Calculated properties

We ran PBEsol+DMFT on Ni2AuSn4 in R-3m (ε_biax = +1.2% in the (11-20) plane) and found that its electronic heat capacity coefficient γ is 7.238 mJ/(mol K²).

When Ag5CoAl4 in P4/mmm is calculated with PBEsol+DMFT, the electronic heat capacity coefficient γ is 42.82 mJ/(mol K²).

We ran PBEsol+DMFT on Ta3ZrVN5 in P3m1 and found that its electronic heat capacity coefficient γ is 6.17 mJ/(mol K²).

When TaRuCu4 in F-43m is calculated with PBEsol+DMFT, the electronic heat capacity coefficient γ is 9.474 mJ/(mol K²).

When Mo3As in Pm-3n (at the lattice parameters of Nb3As) is calculated with PBEsol+DMFT, the electronic heat capacity coefficient γ is 8.428 mJ/(mol K²).

When NiSi2P3 in Cc is calculated with PBEsol+DMFT, the electronic heat capacity coefficient γ is 7.620 mJ/(mol K²).

We ran PBEsol+DMFT on Ti2Ag in I4/mmm and found that its electronic heat capacity coefficient γ is 4.863 mJ/(mol K²).

We ran PBEsol+DMFT on MoIr2Al in P4/mmm and found that its electronic heat capacity coefficient γ is 2.784 mJ/(mol K²).

When a (100) film of Ti2In5 (about 10 Å thick, with Cd for the outermost In) is calculated with PBEsol+DMFT, the electronic heat capacity coefficient γ is 29.057 mJ/(mol K²).

We ran PBEsol+DMFT on a (100)-oriented surface of Ti6IrCo in I4/mmm (4.3 Å thick film) and found that its electronic heat capacity coefficient γ is 33.856 mJ/(mol K²).

When MgHfTiAg in P4mm is calculated with PBEsol+DMFT, the electronic heat capacity coefficient γ is 4.944 mJ/(mol K²).

We ran PBEsol+DMFT on a (110)-oriented film of molybdenum(IV) oxide (MoO2) (roughly 10 angstroms thick) and found that its electronic heat capacity coefficient γ is 3.810 mJ/(mol K²).

When CoPtCuAl6 in P4mm is calculated with PBEsol+DMFT, the electronic heat capacity coefficient γ is 11.115 mJ/(mol K²).

When CoNi3 in I4/mmm is calculated with PBEsol+DMFT, the electronic heat capacity coefficient γ is 101.60 mJ/(mol K²).

We ran PBEsol+DMFT on PtV2Si2 in P4/mbm and found that its electronic heat capacity coefficient γ is 11.200 mJ/(mol K²).

We ran PBEsol+DMFT on WNi3 in P6_3/mmc (at the lattice parameters of WIr3) and found that its electronic heat capacity coefficient γ is 9.508 mJ/(mol K²).